Task: estimate the Boltzmann equation in r2SCAN+rVV10 result for AlAgTeS (space group Cc, No. 9).
Answer: wave-like tunneling fraction of the lattice thermal conductivity at room temperature from r2SCAN with van der Waals corrections 8.00 %, lattice thermal conductivity anisotropy ratio κ$_{max}$/κ$_{min}$ at room temperature (BTE, r2SCAN) 1.48, minimum principal component of κ$_{ph}$(300 K) from the BTE at the r²SCAN level 0.88 W/m-K, mean phonon Γ/ω (r2SCAN+vdW, 300 K) 3.3 % and average κ$_L$ at room temperature (BTE, r2SCAN) 1.07 W/m-K